Q: What does DFT (r2SCAN) give for Mg$_2$Zr$_3$NiIr$_2$Al (Amm2) (remark: metallic, and in good metals electrons carry most of the heat)?
A: The B/G is 3.06, the compressional wave velocity is 4.76 km s⁻¹, the transverse wave speed c$_T$ is 2.27 km s⁻¹, the average acoustic velocity is 2.55 km s⁻¹, the Debye temperature (Θ$_D$) is 292 K and the κ$_{min}$ is 0.76 W/m·K.

Task: estimate the a thermal average over PBEsol's bands (fitted to HSE06's, with spin-orbit coupling) result for MgCd2S3 (Cmc21).
Answer: valence-band conductivity effective mass based on HSE06 bands 1.603 m_0

Task: estimate the r2SCAN+rVV10 result for amorphous La47Al28Hf25 oxynitride with 44% N (remark: a learned potential made the glass).
Answer: harmonic heat capacity at 100 K 0.149 J/g·K, harmonic heat capacity at 150 K 0.214 J/g·K, harmonic heat capacity at 200 K 0.263 J/g·K, harmonic heat capacity at 250 K 0.300 J/g·K, harmonic heat capacity at 300 K 0.327 J/g·K and harmonic heat capacity at 400 K 0.361 J/g·K

Q: What does DFT (r2SCAN) give for V3CoN2 (P63/mmc) (on the lattice of V3ZnN2) (remark: doubtful)?
A: The average nearest-neighbor distance is 2.129 Å and the average Co-site bond length (12 nearest neighbors) is 2.752 Å.

Q: What does DFT (r2SCAN) give for CsScO$_2$ (I$\bar{4}$2d)?
A: The average volume per atom is 20.7 Å³/atom.

Q: What does DFT (r2SCAN) give for LaAu7Zn5 (Imm2) (remark: elastically unstable)?
A: The elastic tensor component C$_{44}$ is 21.8 GPa, the elastic tensor component C$_{55}$ is 3.3 GPa and the elastic tensor component C$_{66}$ is -2.0 GPa.

Task: estimate the DFT (r2SCAN) result for AgBi$_2$PdO$_6$ (R3).
Answer: Ag 4d PDOS at E$_F$ (states/eV/Ag atom) 0.22, Bi 6s PDOS at E$_F$ (states/eV/Bi atom) 0.12, Bi 6p PDOS at E$_F$ (states/eV/Bi atom) 0.024, Pd 4d PDOS at E$_F$ (states/eV/Pd atom) 0.19 and O 2p PDOS at E$_F$ (states/eV/O atom) 0.20

Task: estimate the hybrid DFT (HSE06) result for MoPd$_2$ (I4/mmm).
Answer: average volume per atom 14.8 Å³/atom

Q: What does hybrid DFT (HSE06) give for InGaAl₂Br₈ (P3̄m1, #164)?
A: The theoretical minimum direct band gap is 3.90 eV and the theoretical E$_{gap}$ with SO coupling is 3.59 eV.

Q: What does r2SCAN+rVV10 give for C$_3$H$_5$F$_5$N$_2$Ti (P$\bar{1}$)?
A: The ⟨q$_{Bader}$⟩(Ti) is 2.54 e, the ⟨q$_{Bader}$⟩(C) is 0.66 e, the ⟨q$_{Bader}$⟩(N) is -1.34 e, the ⟨q$_{Bader}$⟩(H) is 0.33 e and the ⟨q$_{Bader}$⟩(F) is -0.69 e.

Task: estimate the r2SCAN+rVV10 result for KYPuCl$_6$ (P$\bar{3}$1c).
Answer: magnitude of the spin contribution to the plutonium magnetic moment in the presence of SOC 5.19 μB and total m$_s$ (with SOC) 5.86 μB per formula unit

Task: estimate the DFT (r2SCAN) result for chlorothionite K$_2$Cu(SO$_4$)Cl$_2$.
Answer: a-axis electron effective mass 5.2 m_0